MACE-MPA-0 (machine-learned potential) gives orthorhombic Ga2Rh2U in Fmmm a volume of the conventional unit cell (20 atoms) of 360.4 Å³.
SevenNet-0 (machine-learned potential) gives monoclinic TiZr2NbSi4 in Pm a volume of the conventional unit cell (Z = 1) of 132.3 Å³.
PBEsol predicts that orthorhombic Bi2InSe4 in Pbam has a volume of the conventional unit cell (Z = 2) of 370.8 Å³.
rev-vdW-DF2 gives monoclinic PtHf2Se4Te2 in Cm a volume of the conventional unit cell (Z = 2) of 464.3 Å³.
HSE06 predicts that triclinic Be2HBO3F2 in P1 has a volume of the conventional unit cell of 72.09 Å³ and a number of formula units Z of 1.
r2SCAN gives cubic palladium disulfide a volume of the conventional unit cell (Z = 4) of 208.2 Å³.
r2SCAN gives Y2RuSi2 in P4/mbm a volume of the conventional unit cell of 191.4 Å³ and a number of formula units Z of 2.
B3LYP gives tetragonal Ir2EuSi2 in I4/mmm a volume of the conventional unit cell (10 atoms) of 181.3 Å³ and a volume per atom of 18.13 Å³.
PBEsol gives trigonal ZnHg2MgTe4 in P3m1 a volume of the conventional unit cell of 260.4 Å³ and a number of atoms in the cell of 8.
PET-OMAD-S+D3(BJ) (machine-learned potential) predicts that ZnCdS2 in P-4m2 has a volume of the conventional unit cell of 84.86 Å³ and a number of formula units Z of 1.
PBEsol gives beta-yttrium pyrosilicate a volume of the conventional unit cell of 284.9 Å³ and a number of formula units Z of 2.
rev-vdW-DF2 gives trigonal NbTaSe2Te2 in P3m1 a volume of the conventional unit cell of 147.5 Å³, a number of atoms in the cell of 6 and a volume per atom of 24.58 Å³.